First-principles data

[HSE] Tl₂B₂S₅ (Cmcm, orthorhombic): theoretical minimum direct band gap = 2.95 eV, theoretical E_g^SOC = 2.63 eV, theoretical minimum direct band gap with spin-orbit coupling = 2.78 eV
[r²SCAN] theta-Al₂O₃, Hf–H defect pair (Hf_Al–Hᵢ): trap level E_t − E_v (2+/0) = 2.53 eV, trap level E_t − E_v (0/-) = 5.28 eV, trap level E_t − E_v (-/2-) = 5.75 eV
[B3LYP] Mn₂O₃ (Pbca, orthorhombic) (remark: in its own antiferromagnetic order): net spin moment = 0.0 μ_B/atom
[HSE] Cs2Na3LiF6 (C2) (remark: doubtful: it includes the strain energy of another functional's geometry): alloy formation enthalpy from the Immm parent compounds CsNa₂F₃ and CsLi₂F₃ = 7.85 meV per atom
[r²SCAN] Ir₄GdB₄ (P4₂/n, tetragonal): B quadrupolar coupling constant C_Q (absolute value) = 1.35 MHz, highest pure quadrupole resonance frequency of boron = 0.724 MHz
[r2SCAN+rVV10] Bi₃ZnBa₂ (Pmm2, orthorhombic): D(E_F) with spin-orbit interaction = 0.68 per eV per atom
[Stillinger-Weber (force field)] ZnTe (P6₄22, hexagonal) (remark: doubtful: it relaxed to a cell whose proportions differ from the given one's by over 8%): arithmetic mean of the Voigt and Reuss shear moduli = 16.69 GPa, modulus of elasticity (Hill average) = 46.15 GPa, elastic modulus C11 = 64.67 GPa, elastic modulus C12 = 49.65 GPa, elastic modulus C13 = 99.75 GPa, elastic modulus C33 = 227.8 GPa [lab value: ZnTe (F-43m): shear modulus = 23.5 GPa, Young's modulus = 60 GPa (polycrystal, 298 K)]
[r2SCAN+rVV10] Ba₃Ge₂As₄ (C2/c, monoclinic): hole effective mass at 14 degrees from the direction perpendicular to the ab plane = 0.54 m_e, hole effective mass m_h* at 14° from [100] = 1.4 m_e, hole effective mass along b = 2.6 m_e
[PET-OMAD-S (machine-learned potential)] Hf₃C₂ (R3m, rhombohedral): atomic volume = 15 Å^3/atom
[r2SCAN+U+rVV10] FeHg₂KCl₈ (P1̄, triclinic): formation energy per atom = -1.1 eV/atom
[r2SCAN shifted to the HSE06 gap] Rb3DyTm2O6 (C2/m): index of refraction at 589 nm for light polarized perpendicular to the ab-plane = 1.81, refractive index along the b axis at 589 nm = 1.87, refractive index at 589 nm for light polarized along a = 1.87
[r2SCAN+rVV10 with HSE06 band edges] R-3m RbErO2(10-11) on F-43m GaAs(110) (remark: 4f levels left out): ΔE_v (film relative to the substrate) = -1.97 eV, ΔE_c (film relative to the substrate) = 1.81 eV
[r2SCAN+DMFT at 600 K] beta-Mn2V2O7 (C2/m): smaller of the magnetic-ion shares of the valence and conduction band edge states in DMFT, taken as 0 when no gap exists or a wide band sets it = 2 %
[SCAN] L12 ScAl3 (Pm-3m): bulk modulus K = 93 GPa [lab value: bulk modulus = 99 GPa (L1_2, 298 K)]
[vdW-DF3-opt1] W2N3 (P63/mmc), at 1.5 GPa: electronic DOS in a window of about ±0.2 eV centered on the Fermi energy = 0.399 states/eV per atom
[r²SCAN] Ba2CaGa2 (R-3m): bare Drude plasma energy = 2.26 eV, lowest unscreened intraband plasma energy over electric-field directions = 1.93 eV, lowest bulk plasmon energy = 9.66 eV, solar energy absorption of an opaque layer = 51 %, T_lum (film thickness 10 nm) = 26 %, hyperbolic window width = 0.00 eV